1. Ba2O (barium oxide) (P4/nmm): PET-MAD-S 1.6 (machine-learned potential) unit-cell volume 249.3 Å³, number of formula units Z 2, volume per atom 41.55 Å³
2. Ba-Mg-Cd compound BaMg2Cd3 (P4/mmm): HSE unit-cell volume (Z = 1) 159.6 Å³
3. IrPt3Ge4 (iridium platinum germanide) (Pm): GGA-PBE unit-cell volume (Z = 1) 133.4 Å³
4. ordered AgGaS1.5Te0.5 (C2): MACE-MPA-0 (machine-learned potential) unit-cell volume (16 atoms) 390.1 Å³, volume per atom 24.38 Å³
5. Ir-Ag-Cu-Al compound IrAg2CuAl4 (P3m1): r²SCAN-L unit-cell volume (8 atoms) 127.1 Å³
6. V-Mo compound V7Mo (I4/mmm): GGA-PBEsol unit-cell volume (16 atoms) 211.4 Å³
7. AuGaTe2 (P-3m1): r²SCAN+rVV10 unit-cell volume (Z = 1) 98.20 Å³
8. La2PbTiO6 (lanthanum lead titanium oxide) (R3): r²SCAN unit-cell volume (hexagonal axes) 463.9 Å³, number of formula units Z 3, volume per atom 15.46 Å³
9. MgScHf2N (P4/mmm): DFT-LDA unit-cell volume (5 atoms) 84.51 Å³
10. GeN (P6_3/mmc): r²SCAN unit-cell volume 108.4 Å³, number of formula units Z 4, volume per atom 13.55 Å³
11. SrHfS3 (strontium hafnium sulfide) (R-3): r²SCAN unit-cell volume (hexagonal axes) 759.6 Å³, number of formula units Z 6, volume per atom 25.32 Å³
12. ordered In0.75Ga0.25Se0.75S0.25 (Pm): PBE+D3(BJ) unit-cell volume 217.6 Å³, number of atoms in the cell 8